Computed values

crystal & symmetry & functional & mean atomic volume of the structure optimised with a machine-learned potential and not with DFT [Å³/atom] & formation energy from a machine-learning potential on its own relaxed structure without DFT relaxation [eV/atom] & machine-learned force field energy above the hull of competing phases (MLFF-optimised geometry, not optimised by DFT) [meV atom⁻¹] \\
\hline
hafnium phosphide & Fm$\bar{3}$m & a learned potential, on a structure that the potential relaxed and DFT didn't & 17.69 & -1.384 & 59 \\